NbTa9CoCa8Tl3RbSbO39 (P1) by DFT (r2SCAN) => cell volume (63 atoms) 895.2 Å³, volume per atom 14.21 Å³
Cd5S4Se (I4/mmm) by DFT (LDA) => cell volume (20 atoms) 394.9 Å³